{"formula": "Sm-123 (SmBCO)", "xc": "r2SCAN meta-GGA", "largest sphere-integrated spin magnetic moment (4f moments omitted) [μ_B]": 0.42}